First-principles data

Q: What does r2SCAN with spin–orbit coupling give for electrons in the conduction band of β-selenium(IV) oxide?
A: The thermopower at 300 K for a doping level of 1e+18 cm⁻³ is -622 μV K⁻¹, the thermopower at 300 K for a doping level of 1e+19 cm⁻³ is -424 μV K⁻¹, the thermopower at 300 K for a doping level of 1e+20 cm⁻³ is -233 μV K⁻¹ and the thermopower at 300 K for a doping level of 1e+21 cm⁻³ is -82 μV K⁻¹.

Q: What does r²SCAN give for C3HfNb2 in P-3m1?
A: The mean Bader effective charge Q_B of Hf is 2.06 e, the mean Bader effective charge Q_B of Nb is 1.85 e and the mean Bader effective charge Q_B of C is -1.92 e.

Q: What does r²SCAN give for F6PdZr in R-3 (1.5 GPa)?
A: The lattice constant a is 5.094 Å, the unit cell dimension c is 14.91 Å, the volumetric mass density is 4.633 g/cm3, the mean nearest-neighbor separation is 2.034 Å, the shortest Zr–X distance (X in the first shell) is 2.018 Å and the maximum first-shell bond length around zirconium is 2.018 Å.

Task: estimate the r²SCAN result for ordered Cs1.5Na0.5BeH4 in P-3m1.
Answer: shortest Be–H distance 1.45 Å, shortest Na–H distance 2.39 Å and shortest Cs–H distance 2.98 Å

Task: estimate the r2SCAN shifted to the HSE06 gap result for RuTa2(P2O7)3 in P21/c.
Answer: refractive index n for 589 nm light polarised normal to (001) 0.04, refractive index along the b axis at 589 nm 1.35 and index of refraction for a-polarized light (589 nm) 1.45

Task: estimate the r²SCAN result for Co7Rh3 in C2/m.
Answer: mean atomic volume 12.1 Å3/atom

Q: What does vdW-DF2 give for GeSc2SeTe3 in R3m?
A: The minimum optical phonon frequency ω_min at the Γ point (imaginary modes negative) is 15.71 cm-1.

Q: What does r2SCAN+U give for CdO14P4V2 in P-1 (temp. 300 K)?
A: The frequency ω at which the normalized cumulative κ_L reaches 50% is 102 cm-1 and the frequency ω at which the normalized cumulative κ_L reaches 90% is 360 cm-1.

Q: What does r²SCAN give for CaIr4Si2 in P42/mnm?
A: The electric field gradient V_zz at Ca is 1.88 ×10²¹ V/m², the electric field gradient asymmetry η at the calcium nucleus is 0.88, the absolute value of eQV_zz/h at the calcium nucleus is 1.86 MHz, the max. NQR freq. (Ca) is 0.364 MHz, the electric field gradient V_zz at Si is 2.61 ×10²¹ V/m² and the electric field gradient asymmetry η at the silicon nucleus is 0.38.

Task: estimate the r²SCAN result for Co3RhAs4 in Pm.
Answer: electronic density of states at the Fermi level N(E_F) 0.30 per eV per atom

Task: estimate the HSE06 result for C16H24Cl2N2O4 in P-1.
Answer: computed direct gap E_g^dir 2.61 eV and computed band gap in the presence of spin-orbit coupling 2.61 eV

Task: estimate the r²SCAN result for HfRuRhZn in Pmmm.
Answer: worst-axis ρ_0λ 17.4 ×10⁻¹⁶ Ω m²